First-principles data

Th3ZrS4 (thorium zirconium sulfide) in Cmmm was studied in DFT-r2SCAN, where its theoretical density equals 8.63 g cm⁻³, its energy above the lowest-energy combination of other phases equals 94 meV/atom, its cohesive energy of the solid equals 6.32 eV atom⁻¹ and its Fermi-level density of states equals 0.60 per eV per atom.